We ran r²SCAN on Li2FeVO4 (Pm) and found that its net magnetic moment is 0.00 μB per formula unit.
We ran r²SCAN on Na₇Pd₃As₂ (P3̄m1) and found that its total spin moment per formula unit is 0.00 μB.
We ran HSE on Ba₄TiP₄ (P4̄3n) and found that its magnetic moment is 0.00 μB per formula unit.
We ran GGA-PBEsol on Hg5Pb (Pmmn) and found that its total moment μ_tot is 0.00 μB per formula unit.
We ran r2SCAN+rVV10 on YbPt₂Pb (Pmma) (remark: the magnetic order is undecided) and found that its net moment is 0.00 μB/formula unit.
We ran PBEsol+SOC on MgTiAu2Si2 (P-6m2) and found that its magnetic moment per formula unit is 0.19 μB.
We ran r2SCAN+rVV10 on CsC₂O₂ (C2/m) and found that its magnetic moment per formula unit is 0.00 μB.
When FePd₄Pt₄ (C2/m) is calculated with HSE (remark: another spin order may be lower), the net moment per formula unit is 6.75 μB.
When LuCr₂Ga₂ (I4/mmm) is calculated with r²SCAN, the total spin moment is 0.00 μB/formula unit.
We ran HSE06+D3 on Fe₂ScSbS₅ (P2₁/m) and found that its net moment is 0.00 μB/formula unit.
When Zr₁₅VO₃₂ (P1) is calculated with r2SCAN+U (remark: the magnetic order is undecided), the net magnetic moment is 1.00 μB/formula unit.
We ran r²SCAN on NaRu₂Ga₂C (P4/mmm) and found that its net magnetic moment is 0.00 μB per formula unit.
When Co₃Cu₂Ga₈ (Cmmm) is calculated with r²SCAN, the net moment per formula unit is 0.00 μB.
When Mn₄Co₅Ga (R3̄m) is calculated with r²SCAN (remark: the magnetic order is undecided), the magnetic moment per formula unit is 0.00 μB.
We ran r²SCAN on gamma-GaSe and found that its magnetic moment is 0.00 μB/formula unit.
When Li₄GeO₃(O₂) (Pmn2₁) is calculated with r²SCAN, the total magnetic moment is 0.00 μB/formula unit.